formula & space group & theory & electronic specific heat coefficient C$_{el}$/T [mJ/(mol K²)] \\
\hline
YRhNi2 & C2/m & PBEsol+DMFT & 28.296 \\